Simulation summary

We ran r2SCAN+rVV10 on KUSe4 (C2/m, #12) and found that its area-averaged γ of the equilibrium crystal shape (ECS) is 0.31 J/m^2, its dominant facet family's share of the equilibrium crystal shape (ECS) area is 41 %, its flatness of the Wulff polyhedron is 1.54, its elongation of the crystal's equilibrium form is 1.49, its equilibrium crystal shape (ECS) sphericity Ψ is 0.80 and its formation energy of a 5-nanometer particle is -1.082 eV/atom.

We ran r2SCAN on KYMnO4 (Pbcm, #57) and found that its area-averaged γ of the equilibrium crystal shape (ECS) is 0.44 J/m^2, its dominant facet family's share of the equilibrium crystal shape (ECS) area is 73 %, its flatness of the Wulff polyhedron is 4.71, its elongation of the crystal's equilibrium form is 1.03, its equilibrium crystal shape (ECS) sphericity Ψ is 0.61 and its formation energy of a 5-nanometer particle is -2.594 eV/atom.

When Ru10Ir17 (F-43m, #216) is calculated with r2SCAN, the area-averaged γ of the equilibrium crystal shape (ECS) is 2.55 J/m^2, the flatness of the Wulff polyhedron is 1, the elongation of the crystal's equilibrium form is 1 and the formation energy of a 5-nanometer particle is 0.283 eV/atom.

We ran r2SCAN on Ruddlesden–Popper K2La2Ti3O10 (face: (0 0 1)) and found that its area-averaged γ of the equilibrium crystal shape (ECS) is 0.47 J/m^2, its dominant facet family's share of the equilibrium crystal shape (ECS) area is 70 %, its flatness of the Wulff polyhedron is 4.21, its elongation of the crystal's equilibrium form is 1, its equilibrium crystal shape (ECS) sphericity Ψ is 0.65 and its formation energy of a 5-nanometer particle is -3.249 eV/atom.

We ran r2SCAN+rVV10 on Rb2Te3 (Immm, #71) and found that its area-averaged γ of the equilibrium crystal shape (ECS) is 0.28 J/m^2, its dominant facet family's share of the equilibrium crystal shape (ECS) area is 38 %, its flatness of the Wulff polyhedron is 1.07, its elongation of the crystal's equilibrium form is 1.16, its equilibrium crystal shape (ECS) sphericity Ψ is 0.93 and its formation energy of a 5-nanometer particle is -0.781 eV/atom.

When BiInTe2 (R3m, #160) is calculated with PBEsol, the area-averaged γ of the equilibrium crystal shape (ECS) is 0.273 J/m^2, the flatness of the Wulff polyhedron is 1.32, the elongation of the crystal's equilibrium form is 1, the equilibrium crystal shape (ECS) sphericity Ψ is 0.92 and the formation energy of a 5-nanometer particle is -0.120 eV/atom.

We ran r2SCAN on ZrTaSi (Pnma, #62) and found that its area-averaged γ of the equilibrium crystal shape (ECS) is 2.40 J/m^2, its dominant facet family's share of the equilibrium crystal shape (ECS) area is 25 %, its flatness of the Wulff polyhedron is 1.05, its elongation of the crystal's equilibrium form is 1.02, its equilibrium crystal shape (ECS) sphericity Ψ is 0.96 and its formation energy of a 5-nanometer particle is -0.445 eV/atom.

We ran r2SCAN on BiSbO3 (Imma, #74) and found that its area-averaged γ of the equilibrium crystal shape (ECS) is 0.11 J/m^2, its flatness of the Wulff polyhedron is 1.19, its elongation of the crystal's equilibrium form is 1.77 and its formation energy of a 5-nanometer particle is -1.318 eV/atom.